[DFT-r2SCAN] Sc4AsO2 [Cccm]: As-site Vzz = 3.22 ×10²¹ V/m², As-site field-gradient asymmetry parameter = 0.50, magnitude of e²qQ/h at the As site = 24.2 MHz, frequency of the uppermost As NQR line = 12.6 MHz, O-site Vzz = 0.32 ×10²¹ V/m², O-site field-gradient asymmetry parameter = 0.74
[DFT-r2SCAN] orthorhombic Ca2Pd4Al3 [Cmce, no. 64]: Ca-site Vzz = 0.77 ×10²¹ V/m², Ca-site field-gradient asymmetry parameter = 0.53, magnitude of e²qQ/h at the Ca site = 0.757 MHz, frequency of the uppermost Ca NQR line = 0.157 MHz
[DFT-r2SCAN] orthorhombic V3W2Mo [Cmmm, no. 65]: Mo-site Vzz = -3.87 ×10²¹ V/m², Mo-site field-gradient asymmetry parameter = 0.98, magnitude of e²qQ/h at the Mo site = 2.06 MHz, frequency of the uppermost Mo NQR line = 0.547 MHz
[r2SCAN+rVV10] monoclinic C16H19NO2 [P2_1, no. 4]: N-site Vzz = -11.9 ×10²¹ V/m², N-site field-gradient asymmetry parameter = 0.09, magnitude of e²qQ/h at the N site = 5.88 MHz, frequency of the uppermost N NQR line = 4.54 MHz
[DFT-r2SCAN] Ca3Cu2Ge3 [Cmcm]: Cu-site Vzz = 3.15 ×10²¹ V/m², Cu-site field-gradient asymmetry parameter = 0.30, magnitude of e²qQ/h at the Cu site = 16.8 MHz, frequency of the uppermost Cu NQR line = 8.51 MHz
[DFT-r2SCAN] monoclinic Ba8RhPt2Ag [P2/m, no. 10]: Rh-site Vzz = -1.02 ×10²¹ V/m², Ag-site Vzz = 5.03 ×10²¹ V/m², Ag-site field-gradient asymmetry parameter = 0.29
[DFT-r2SCAN] Au6In2Ga [P-3m1]: In-site Vzz = 22.6 ×10²¹ V/m², In-site field-gradient asymmetry parameter = 0.00, magnitude of e²qQ/h at the In site = 422 MHz, frequency of the uppermost In NQR line = 70.3 MHz, Ga-site Vzz = -12.0 ×10²¹ V/m², Ga-site field-gradient asymmetry parameter = 0.00
[DFT-r2SCAN] orthorhombic Ta2NiRh2 [Cmc2_1, no. 36]: Ni-site Vzz = 1.07 ×10²¹ V/m², Ni-site field-gradient asymmetry parameter = 0.50, magnitude of e²qQ/h at the Ni site = 4.20 MHz, frequency of the uppermost Ni NQR line = 2.18 MHz